formula, symmetry, functional, result
triclinic Mo5O14, P-1, r2SCAN+U, cell volume V (76 atoms) 1142 Å³; volume per atom 15.03 Å³
hexagonal KNbSe2, P6_3/mmc, SG4, cell volume V (8 atoms) 177.0 Å³
wurtzite magnesium monoxide, -, rigid-ion Morse (force field), cell volume V 48.24 Å³; number of atoms in the cell 4; volume per atom 12.06 Å³
tetragonal Ba6Bi3Se2, I4/mmm, r²SCAN, cell volume V 1030 Å³; number of atoms in the cell 22; volume per atom 46.80 Å³